PBEsol predicts that Ca$_{9}$Te$_{2}$Se [C2/m, monoclinic] has a unit cell volume of 888.1 Å³, a number of atoms in the cell of 24 and a volume per atom of 37.01 Å³.
r2SCAN+U predicts that ZnNiCo$_{3}$O$_{8}$ [R$\bar{3}$m, rhombohedral] has a unit cell volume (hexagonal axes, 39 atoms) of 401.7 Å³ and a volume per atom of 10.30 Å³.
SevenNet-l3i5 (machine-learned potential) predicts that cuprite (Cu$_{2}$O) has a unit cell volume (6 atoms) of 78.39 Å³ and a volume per atom of 13.07 Å³.
HSEsol gives CsRb2AsO4 [I-42m] a unit cell volume (Z = 2) of 342.9 Å³ and a volume per atom of 21.43 Å³.